First-principles data

Within r²SCAN, PtNiLa$_2$Si$_4$ (Amm2) is found to have an elastic constant (C44) of 77.5 GPa, an elastic constant (C55) of 71.1 GPa and an elastic constant (C66) of 52.3 GPa.

TaWO5 (C2/c) was studied in r2SCAN+U, where its elastic constant (C44) equals 65.9 GPa, its elastic constant (C55) equals 174 GPa, its elastic constant (C66) equals 68.5 GPa, its elastic constant (C15) equals 198 GPa, its elastic constant (C25) equals -68.5 GPa and its elastic constant (C35) equals 4.2 GPa.

Within r²SCAN, In$_2$PdY (I4mm) is found to have an elastic constant (C11) of 138 GPa, an elastic constant (C12) of 60.2 GPa, an elastic constant (C13) of 68.5 GPa, an elastic constant (C33) of 143 GPa, an elastic constant (C44) of 53.9 GPa and an elastic constant (C66) of 45.8 GPa.

Within r²SCAN, HgVTeO6 (C2/c) is found to have an elastic constant (C46) of 8.9 GPa.

CoNi$_2$Te$_4$ (Imma) was studied in r²SCAN, where its elastic constant (C11) equals 143 GPa, its elastic constant (C12) equals 65.8 GPa, its elastic constant (C13) equals 54.3 GPa, its elastic constant (C22) equals 137 GPa, its elastic constant (C23) equals 62.3 GPa and its elastic constant (C33) equals 146 GPa.

Within r²SCAN, In$_2$SrF$_6$ (C2/c) (remark: elastically unstable) is found to have an elastic constant (C11) of 43.6 GPa, an elastic constant (C12) of 20.7 GPa, an elastic constant (C13) of -5.8 GPa, an elastic constant (C22) of 34.3 GPa, an elastic constant (C23) of 6.6 GPa and an elastic constant (C33) of 32.4 GPa.

Within r2SCAN+rVV10, PdIrBa$_6$ (C2/m) is found to have an elastic constant (C46) of -1.0 GPa.

Within r²SCAN, Zn$_3$CoY$_4$ (P4/mmm) is found to have an elastic constant (C11) of 106 GPa, an elastic constant (C12) of 45.6 GPa, an elastic constant (C13) of 49.8 GPa, an elastic constant (C33) of 101 GPa, an elastic constant (C44) of 47.6 GPa and an elastic constant (C66) of 46.1 GPa.

Within r²SCAN, Bi$_7$O$_{20}$P$_4$ (P$\bar{1}$) is found to have an elastic constant (C24) of -12.3 GPa, an elastic constant (C25) of 5.8 GPa, an elastic constant (C26) of -2.1 GPa, an elastic constant (C34) of -6.4 GPa, an elastic constant (C35) of 2.0 GPa and an elastic constant (C36) of 2.1 GPa.

Within r²SCAN, VRu6Ga5 (Immm) is found to have an elastic constant (C11) of 386 GPa, an elastic constant (C12) of 178 GPa, an elastic constant (C13) of 144 GPa, an elastic constant (C22) of 358 GPa, an elastic constant (C23) of 178 GPa and an elastic constant (C33) of 387 GPa.

Ho$_2$CuGe$_4$O$_{12}$ (P$\bar{1}$) was studied in r²SCAN, where its elastic constant (C44) equals 45.7 GPa, its elastic constant (C55) equals 57.8 GPa, its elastic constant (C66) equals 49.2 GPa, its elastic constant (C14) equals -10.9 GPa, its elastic constant (C15) equals -2.7 GPa and its elastic constant (C16) equals -15.2 GPa.

Within r2SCAN+rVV10, Na$_2$Y(CO$_3$)$_2$(OH) (C2/c) is found to have an elastic constant (C11) of 77.8 GPa, an elastic constant (C12) of 33.3 GPa, an elastic constant (C13) of 31.1 GPa, an elastic constant (C22) of 119 GPa, an elastic constant (C23) of 40.1 GPa and an elastic constant (C33) of 80.1 GPa.

Within r²SCAN, CuSr$_2$F$_7$ (C2/c) is found to have an elastic constant (C46) of -6.4 GPa.

CrTeSe (P2$_1$/m) was studied in r2SCAN+rVV10, where its elastic constant (C44) equals 13.3 GPa, its elastic constant (C55) equals 8.8 GPa, its elastic constant (C66) equals 29.0 GPa, its elastic constant (C15) equals 1.2 GPa, its elastic constant (C25) equals -8.1 GPa and its elastic constant (C35) equals -0.6 GPa.

Within r2SCAN+rVV10, C$_{15}$H$_8$Br$_2$N$_2$ (P$\bar{1}$) is found to have an elastic constant (C11) of 15.8 GPa, an elastic constant (C12) of 5.9 GPa, an elastic constant (C13) of 7.7 GPa, an elastic constant (C22) of 12.4 GPa, an elastic constant (C23) of 9.0 GPa and an elastic constant (C33) of 20.9 GPa.

Within r2SCAN+rVV10, C$_8$H$_7$NdO$_9$ (P$\bar{1}$) is found to have an elastic constant (C11) of 95.0 GPa, an elastic constant (C12) of 16.3 GPa, an elastic constant (C13) of 16.6 GPa, an elastic constant (C22) of 70.0 GPa, an elastic constant (C23) of 39.1 GPa and an elastic constant (C33) of 58.4 GPa.

Within r²SCAN, Ti$_3$In$_2$S$_8$ (C2/m) is found to have an elastic constant (C11) of 107 GPa, an elastic constant (C12) of 50.2 GPa, an elastic constant (C13) of 48.5 GPa, an elastic constant (C22) of 124 GPa, an elastic constant (C23) of 37.7 GPa and an elastic constant (C33) of 116 GPa.

beta-Pd$_3$Mg was studied in r²SCAN, where its elastic constant (C11) equals 169 GPa, its elastic constant (C12) equals 131 GPa and its elastic constant (C44) equals 66.4 GPa.

Pb$_3$O$_2$Br$_2$ (Pnma) was studied in r2SCAN+rVV10, where its elastic constant (C44) equals 8.0 GPa, its elastic constant (C55) equals 13.0 GPa and its elastic constant (C66) equals 11.7 GPa.

Zn$_6$VO$_{16}$P$_3$ (P1) was studied in r²SCAN, where its elastic constant (C44) equals 27.0 GPa, its elastic constant (C55) equals 26.4 GPa, its elastic constant (C66) equals 26.5 GPa, its elastic constant (C14) equals 4.2 GPa, its elastic constant (C15) equals -1.5 GPa and its elastic constant (C16) equals -1.0 GPa.

Within r2SCAN+rVV10, C$_{18}$H$_{19}$N (C2) is found to have an elastic constant (C44) of 2.9 GPa, an elastic constant (C55) of 2.0 GPa, an elastic constant (C66) of 5.5 GPa, an elastic constant (C15) of 0.0 GPa, an elastic constant (C25) of 0.0 GPa and an elastic constant (C35) of -0.6 GPa.

Within r²SCAN, WSr$_3$O$_6$ (C2/m) is found to have an elastic constant (C44) of 64.6 GPa, an elastic constant (C55) of 57.3 GPa, an elastic constant (C66) of 11.8 GPa, an elastic constant (C15) of 5.7 GPa, an elastic constant (C25) of -11.0 GPa and an elastic constant (C35) of -26.1 GPa.

Zn(BF4)F (C2/c) was studied in r²SCAN, where its elastic constant (C46) equals -3.1 GPa.

Bi$_4$Ba$_8$OF$_2$ (I4/mmm) was studied in r2SCAN+rVV10, where its elastic constant (C11) equals 69.5 GPa, its elastic constant (C12) equals 25.5 GPa, its elastic constant (C13) equals 18.6 GPa, its elastic constant (C33) equals 74.1 GPa, its elastic constant (C44) equals 16.5 GPa and its elastic constant (C66) equals 28.3 GPa.